Simulation summary

formula, space group, theory, remark, heat of formation [eV per atom], expt.
CePu₂O₄, Fd-3m, r²SCAN+U, -, -3.3, -
ZrTi₂AlB, P4/mmm, DFT-LDA, -, -0.4, -
ruthenium oxide, P4₂/mnm, SCAN+rVV10, doubtful: it includes the strain energy of another functional's geometry, -1.3, "formation enthalpy -305 kJ/mol (tetragonal, 298 K)"
Sn(AsO₄)(OH), P-1, r²SCAN, -, -1.5, -
La3AgSiS7, P63, r²SCAN, -, -1.9, -
TiMnPtZn, I-4m2, OFR2, doubtful: it includes the strain energy of another functional's geometry, -0.4, -
CuFeIBr₃, P1, r²SCAN+U+rVV10, -, -0.5, -
PtSn₄, P3₁21, PET-OMat-S (machine-learned potential), -, -0.3, -
PtAl₃, P6₃/mmc, HSE, -, -0.6, -
SrPa₂Cl₁₁, I4/mcm, r²SCAN+rVV10, -, -2.3, -
MgCuGa, I4mm, MACE-MPA-0 (machine-learned potential), doubtful: it relaxed to a cell whose proportions differ from the given one's by over 8%, -0.1, -
BaPtS, P6₃/mmc, r²SCAN, -, -1.3, -
CrCoGe, P6₃/mmc, LAK, doubtful: it includes the strain energy of another functional's geometry, 0.2, -
LaMgPt, P-62m, r²SCAN, -, -1.0, -
IrCu2Al3, P-3m1, r²SCAN, -, -0.5, -
Li2HPSe4, P1, HSE, -, -0.6, -